crystal  space group  theory  result
ScMoO4(IO3)  P-1  r2SCAN+D4  unit-cell volume 300.6 Å³; number of atoms in the cell 20
lithium niobite (LiNbO2)  -  r2SCAN+rVV10  volume of the conventional unit cell (8 atoms) 75.44 Å³
Sr2CaZr3O9  Cmmm  SevenNet-0 (machine-learned potential)  volume of the unit cell (30 atoms) 440.1 Å³
EuPd  Cmcm  r2SCAN  unit cell volume 198.7 Å³; number of atoms in the cell 8